Simulation summary

We ran PBEsol+DMFT on Ca2PtNiN (P4/mmm, No. 123) and found that its largest lasting moment of a d shell in the paramagnet is 0.169 μB and its largest instantaneous moment of a d shell is 0.958 μB. When PdTi4S8 (C2/m, No. 12) is calculated with DFT-r2SCAN, the nearest neighbours (Ti–S) is 2.40 Å and the nearest neighbours (Pd–S) is 2.49 Å. When a C-on-Al antisite defect (C_Al) in Al3BC3 (P63cm, No. 185) (Wyckoff position 4b at (1/3, 2/3, 0.03)) is calculated with DFT-HSE06, the transition level above valence band (+1/0) is 1.75 eV and the transition level below conduction band (+1/0) is 0.82 eV. We ran optB88-vdW on Pd(IO3)2 (Pbca, No. 61) and found that its calculated band gap is 1.01 eV. When Co3InN (Pm-3m, No. 221) is calculated with DFT-HSE06 (remark: doubtful), the lowest optical phonon at the zone centre (negative if imaginary) is 172.4 cm⁻¹. When ZrTiO4 (P2/c) is calculated with DFT-HSE06, the electronic permittivity is 5.19, the refractive index is 2.28, the birefringence is 0.147, the reflectance below the gap is 0.152 and the electronic polarisability is 8.85 Å³ per formula unit. In experiments on ZrTiO4 (Pbcn), the refractive index is 2.2 (film, at 500 nm). When Sc3RuGaAl2Ge2 (Amm2) is calculated with DFT-r2SCAN, the shear modulus is 77.0 GPa, the Young's modulus is 188 GPa, the Poisson ratio is 0.22, the density is 5.36 g/cm³, the hydrostatic bulk modulus is 110 GPa and the universal anisotropy index is 0.18. When the O-vacancy pair (O_F–V_Ca) in CaF2 (Fm-3m, No. 225) is calculated with PBE0 (remark: O_F–v_Ca(-3) may not be converged; O_F–v_Ca can rearrange into a lower defect), the binding energy (positive if they attract) (O_F(-1) + v_Ca(-2) → O_F–v_Ca(-3)) is -1.77 eV. When HfSi2GeO8 (Cmm2, No. 35) is calculated with DFT-r2SCAN, the calculated band gap is 3.43 eV. When α-CF4 (C2/c) (at 1 GPa) is calculated with HSE06+BSE, the binding energy of the lowest direct exciton is 3.379 eV, the energy of the lowest bright exciton is 9.763 eV and the refractive index at 589 nm with excitons is 1.364. We ran DFT-r2SCAN on Y8CoIr2 (C2/m, No. 12) and found that its absorption of a small sphere in water (400 to 700 nm) is 19 μm²/μm³ and its absorption of a small sphere in water (700 to 1350 nm) is 6.5 μm²/μm³. We ran DFT-r2SCAN on Ni3TiSe2S2 (Cmm2) and found that its largest spin moment within a sphere is 0.89 μB. We ran r2SCAN+rVV10 on SnSb (P63/mmc, No. 194) and found that its bulk modulus is 28 GPa. We ran DFT-r2SCAN on CuAg5As2S8 (C2, No. 5) (pressurized to 1 GPa) and found that its calculated smallest direct gap is 0.666 eV. When C18H4I4N4S4 (P-1, No. 2) (pressurized to 4 GPa) is calculated with rVV10 (remark: doubtful), the mean electron effective mass is 0.83 m_e. When Sr2MgGa2As4 (C2/m, No. 12) (applied [100]–[010] shear of +4.5%) is calculated with MS-PBEl, the density of states within about 0.2 eV of the Fermi level is 0.106 states/eV per atom. We ran r2SCAN+rVV10 on LaIrSb2 (Cmmm, No. 65) and found that its elastic constant (C11) is 195 GPa, its elastic constant (C12) is 37.3 GPa, its elastic constant (C13) is 30.8 GPa, its elastic constant (C22) is 127 GPa, its elastic constant (C23) is 97.7 GPa and its elastic constant (C33) is 240 GPa. We ran r2SCAN+SOC on HfZrFe (C2/m) and found that its magnetic anisotropy constant is 1.74 MJ/m³ and its magnetic anisotropy energy is 0.61 meV per magnetic atom. We ran DFT-HSE06 on O on N's site in BN (F-43m) (remark: further charges may be stable) and found that its emission width at 300 K (hole capture at charge 0) is 0.72 eV. When C12H12N2O2S2Zn (Fdd2) is calculated with DFT-HSE06, the calculated least direct gap is 3.08 eV and the calculated band gap with spin-orbit coupling is 3.08 eV. We ran DFT-r2SCAN on UOs2 (P63/mmc, No. 194) and found that its mean interband ε2 from 800 to 2500 nm is 70. We ran DFT-r2SCAN on Y2MgAu3 (P-3m1, No. 164) and found that its reflectance (450 nm) is 40 %, its reflectance (550 nm) is 48 %, its reflectance (633 nm) is 65 % and its reflectance (650 nm) is 67 %. When Ba2Ni5Si4 (C2/m, No. 12) is calculated with DFT-r2SCAN, the shear modulus is 27.4 GPa, the Young's modulus is 73.2 GPa, the Poisson ratio is 0.33, the density is 5.62 g/cm³, the hydrostatic bulk modulus is 73.0 GPa and the universal anisotropy index is 4.9. When RbKS (F-43m) is calculated with DFT-PBEsol, the formation energy is -1.05 eV/atom. When NaNbF6 (Fm-3m, No. 225) is calculated with SevenNet-0 (machine-learned potential), the formation energy is -3.04 eV/atom. When KCuS2 (P4/mbm, No. 127) is calculated with DFT-r2SCAN, the net magnetic moment is 0.00 μB/atom. We ran DFT (LDA) on NaBa2Cu3S5 (C2/m, No. 12) and found that its formation energy is -1.11 eV/atom. We ran r2SCAN+rVV10 on C5H6AgN3O2 (Fdd2, No. 43) and found that its elastic constant (C11) is 118 GPa, its elastic constant (C12) is 22.1 GPa, its elastic constant (C13) is 19.4 GPa, its elastic constant (C22) is 26.5 GPa, its elastic constant (C23) is 7.9 GPa and its elastic constant (C33) is 24.1 GPa. We ran r2SCAN+U on Sr3InCrO6 (R-3c, No. 167) and found that its field gradient Vzz (O) is -3.67 ×10²¹ V/m², its field gradient's asymmetry (O) is 0.64, its quadrupole coupling size (O) is 2.27 MHz and its highest NQR line (O) is 0.637 MHz. When Mg2AgZn (Pmmm) is calculated with DFT-r2SCAN, the elastic constant (C11) is 79.5 GPa, the elastic constant (C12) is 54.2 GPa, the elastic constant (C13) is 59.0 GPa, the elastic constant (C22) is 76.7 GPa, the elastic constant (C23) is 60.1 GPa and the elastic constant (C33) is 74.6 GPa. We ran DFT-HSE06 on the As-H pair (As_B–H_i) in cubic BAs and found that its binding energy (positive if they attract) (As_B(+1) + H_i(0) → As_B–H_i(+1)) is 1.73 eV, its binding energy (positive if they attract) (As_B(+1) + H_i(-1) → As_B–H_i(0)) is 1.13 eV and its binding energy (positive if they attract) (As_B(0) + H_i(-1) → As_B–H_i(-1)) is 0.74 eV. When CdBr3 (C2, No. 5) is calculated with DFT (LDA) (remark: doubtful: it includes the strain energy of another functional's geometry), the formation energy is -0.87 eV/atom.